DFT results

* tetragonal Ca2CuAuN [P4/mmm]: r2SCAN calculated band gap with SOC 0.00 eV
* tetragonal CaPt4Zn8 [I4/mmm]: r2SCAN unscreened Drude ħω_p 5.88 eV, minimum Drude plasma frequency over polarization directions 4.58 eV, lowest plasmon energy 13.47 eV, −ε′/ε″ (633 nm) 1.6, solar absorptance αs (opaque) 29 %, visible transmittance T_vis at a film thickness of 10 nm 47 %